Computed values

According to HSE06, orthorhombic CuRhSnS4 [Imma] has a heat of formation of -0.62 eV atom⁻¹.
According to r2SCAN+rVV10, a tetragonal CuAlSe2(110)/cubic BeTe(110) junction (remark: this method missed its lab check) has a conduction band lineup (CuAlSe2 measured from BeTe) of -0.65 eV.
According to r2SCAN+rVV10, monoclinic BaGd2Cl8 [C2/m] has a size of the Gd NMR quadrupolar coupling C_Q of 228 MHz and a maximum gadolinium nuclear quadrupole resonance (NQR) frequency of 114 MHz.
At the r2SCAN+rVV10 level, β-ReCl4 [P2/c] (calculated at 300 K) shows a cubic-to-harmonic force ratio in percent at classical thermal displacements of 16, a percent of heat-carrying phonon scattering due to four-phonon processes of 17 and a Wigner coherence term as a percentage of total κ_L of 9.
According to r2SCAN+rVV10 with HSE06 band edges, an orthorhombic YCuS2(101)/orthorhombic RbO(011) junction has a valence band lineup (YCuS2 measured from RbO) of -1.53 eV and a conduction band lineup (YCuS2 measured from RbO) of -2.38 eV.
According to r2SCAN+rVV10, monoclinic La4BBrCl4 [C2/m] has a NN La–B separation of 2.68 angstrom, a NN La–Cl separation of 2.89 angstrom and a NN La–Br separation of 3.16 angstrom.
According to r2SCAN, rhombohedral Zr3Fe5Co3Al [R3m] has a (ρλ)_max (worst transport axis) of 19.6 ×10⁻¹⁶ Ω m² and a spin polarization of the current of 59 %.
At the r2SCAN with HSE06 band edges level, interstitial H in Ag3AsS4 [Pmn21] (in the growth that favours it most) shows a formation energy for E_F in the middle of the band gap of 1.08 eV.